Calculated properties

With r²SCAN+rVV10, we obtain for rhombohedral Ni3Au3Te8 (No. 166) an E_form of -0.11 eV atom⁻¹.
Calculations on rhombohedral ThOBr (No. 166) with r²SCAN+rVV10 yield an exfoliation energy per unit area of 14.3 meV Å⁻², an E_exf of 34 meV per atom and an E_exf (lower-energy stacking) of 14.5 meV Å⁻².
Calculations on NaAcSbH (P-6m2) with rVV10 yield a directionally averaged hole effective mass (harmonic mean) of 0.718 m_e.
Calculations on rhombohedral ZnAlPS (No. 160) with PET-OMAD-S (machine-learned potential) yield an incompressibility of 78 GPa.
Calculations on orthorhombic Zr3ZnO (No. 63) with r²SCAN yield an elastic tensor component C44 of 65.2 GPa, an elastic tensor component C55 of 91.9 GPa and an elastic tensor component C66 of 120 GPa.
With r²SCAN, we obtain for Ti3AlC (Pm-3m) a mass density of 4.19 g/cm^3, an energy relative to the most stable decomposition products of -10 meV per atom, a cohesive energy of the solid of 5.72 eV atom⁻¹ and a DOS at the Fermi level of 0.53 per eV per atom.
With r²SCAN, we obtain for Mg6PdAu2 (P-3m1) an incompressibility of 67 GPa.
With r²SCAN, we obtain for cubic ScRh2Ga (No. 225) an ωp of 3.02 eV, a square root of the mean-square Fermi velocity of 6.53 ×10⁵ m/s and an electrical resistivity times electron MFP of 36.7 ×10⁻¹⁶ Ω m².
Calculations on a (0001)-oriented rhombohedral Sm2Th2UO10 surface (No. 166) (on: anion) with r²SCAN yield an E_ads(H) on an anion of -1.00 eV.
With r²SCAN, we obtain for tetragonal LaMg2PtSn (No. 107) an imaginary part of the dielectric constant due to interband transitions at 0.5 eV of 30, an imaginary part of the dielectric constant due to interband transitions at 0.75 eV of 20, an imaginary part of the dielectric constant due to interband transitions at 1 eV of 25, an imaginary part of the dielectric constant due to interband transitions at 1.25 eV of 24, an imaginary part of the dielectric constant due to interband transitions at 1.5 eV of 33 and an imaginary part of the dielectric constant due to interband transitions at 2 eV of 16.
With PBEsol, we obtain for cubic MgZnGa (No. 216) an elastic modulus C44 of 31.32 GPa, a ħω_p (directional average) of 7.282 eV, an orientation-averaged ρλ product of 10.40 10⁻¹⁶ Ω m², a VRH Poisson's ratio of 0.294, a vL (polycrystal) of 4.435 km/s and a polycrystalline transverse sound velocity of 2.396 km/s.
With HSE06, as a correction to r²SCAN, we obtain for a (0 0 1)-oriented monoclinic GaTaO4 surface (No. 12) (against: SiC) a surface ionisation energy calculated with HSE06 of 8.23 eV and a surface electron affinity χ calculated with HSE06 of 2.38 eV.
Calculations on rhombohedral Ga7Te10 (No. 155) with r²SCAN, averaged at 300 K, over all directions yield an average hole effective mass of 3.45 m_e.
Calculations on free holes in tetragonal ordered CaSe0.75S0.25 (No. 123) with r²SCAN + SOC yield a S at carrier concentration 1e+18 cm⁻³ and T = 600 K of 580 uV/K, a S at carrier concentration 1e+19 cm⁻³ and T = 600 K of 383 uV/K, a S at carrier concentration 1e+20 cm⁻³ and T = 600 K of 196 uV/K and a S at carrier concentration 1e+21 cm⁻³ and T = 600 K of 64 uV/K.
Calculations on Sn4PbTe5 (I4/mmm) with LAK yield a computed band-gap energy of 0.34 eV.
Calculations on C2/m Zn2V2O7(110) on P-3m1 BaMg2Sb2(0001) with r²SCAN+rVV10 with HSE06 band edges yield a VBO (film relative to the substrate) of -3.27 eV and a CBO (film relative to the substrate) of -0.99 eV.
With r²SCAN, we obtain for Y4ScIn3 (R-3m) an E_form of -0.47 eV atom⁻¹.
With r²SCAN, we obtain for monoclinic Li2MnTi2S6 (No. 12) a mh* (∥ b) of 0.31 m_e, a hole mass 2° off the a-axis of 0.81 m_e and an effective mass of holes at 2° to the ab-plane normal of 11 m_e.
Calculations on LaGaOS2 (Pbcm) (at 600 K) with r²SCAN yield a force from third-order IFCs as % of that from second-order IFCs at classical thermal displacements of 23, a four-phonon scattering as a percentage of all scattering of heat-carrying phonons of 13 and a percentage contribution of tunneling to thermal conductivity of 21.
With r²SCAN with HSE06 band edges, we obtain for O vacancy in Ba3CdTa2O9 (P-3m1) (site 6i at 0.18 0.82 0.69) (remark: further charges may be stable) a (2+/0) defect level above the top of the valence band of 3.40 eV and a (2+/0) defect level below the bottom of the conduction band of 1.70 eV.
Calculations on orthorhombic CuIrNi2Al4 (No. 25) with MS-B86bl (remark: doubtful: the k-mesh, or the interpolation on it, may be too coarse) yield a DOS within ~0.2 eV of EF of 0.285 states/eV per atom.
Calculations on monoclinic Mn(SeO4)2 (No. 12) (at 300 K) with r²SCAN+rVV10 yield a phonon frequency at 50% of cumulative κ_lat (grain size 100 nm) of 84 1/cm and a phonon frequency at 90% of cumulative κ_lat (grain size 100 nm) of 457 1/cm.
Calculations on hexagonal Ca3NiIn3Sn2 (No. 189) with r²SCAN yield an elastic tensor component C11 of 98.3 GPa, an elastic tensor component C12 of 30.8 GPa, an elastic tensor component C13 of 34.9 GPa, an elastic tensor component C33 of 85.2 GPa and an elastic tensor component C44 of 45.3 GPa.
Calculations on monoclinic Ca3Si2As4 (No. 15) with r²SCAN yield a Pugh ratio (K/G) of 1.42, a longitudinal elastic wave velocity (vl) of 5.24 km/s, a transverse acoustic velocity of 3.15 km/s, an average elastic wave velocity vm of 3.49 km/s, a ΘD of 360 K and a κph,min of 0.77 W/(m K).
Calculations on AgCuMgSnTe4 (I-4) with evGW0@r²SCAN yield a computed band-gap energy of 0.66 eV.
With HSE06, we obtain for an oxygen vacancy defect in amorphous Zr33.33O66.67 (remark: this method failed its lab check; a learned potential made the glass) a standard deviation of the thermodynamic transition level ε(+2/+1) with respect to the VBM, over sites of 0.17 eV, a standard deviation of the thermodynamic transition level ε(-1/-2) with respect to the VBM, over sites of 0.22 eV, a standard deviation of the thermodynamic transition level ε(+2/0) with respect to the VBM, over sites of 0.14 eV and a standard deviation of the thermodynamic transition level ε(+1/-1) with respect to the VBM, over sites of 0.12 eV.
Calculations on Hf3Zr2Ga3 (P63/mcm) with r²SCAN yield a mean Hf Bader volume of 18.6 Å³, a mean Zr Bader volume of 15.7 Å³ and a mean Ga Bader volume of 23.8 Å³.
Calculations on orthorhombic Mg2Pt5Au (No. 55) with r²SCAN yield a principal EFG component Vzz at the Mg site of -0.15 ×10²¹ V/m², an EFG asymmetry parameter η at the Mg site of 0.94, an abs(CQ) for Mg of 0.719 MHz and a frequency of the uppermost Mg NQR line of 0.192 MHz.
With r²SCAN+U, we obtain for Ni2PdO4 (Cmmm) (at 300 K) a frequency ω at which the normalized cumulative κL reaches 50% of 84 1/cm and a frequency ω at which the normalized cumulative κL reaches 90% of 234 1/cm.
With r²SCAN+rVV10, we obtain for orthorhombic K2NaScAs2 (No. 72) a conduction-band effective mass of 1.60 m_e.
With PBEsol, we obtain for RaSrBr4 (R-3m) a directionally averaged hole effective mass (harmonic mean) of 0.983 m_e, a Hill shear modulus of 9.56 GPa, a VRH Young's modulus of 25.82 GPa, an elastic modulus C11 of 39.92 GPa and an elastic modulus C12 of 22.26 GPa.
Calculations on orthorhombic TlEr2Cu3S5 (No. 63) with r²SCAN yield a principal EFG component Vzz at the Tl site of 5.14 ×10²¹ V/m² and an EFG asymmetry parameter η at the Tl site of 0.18.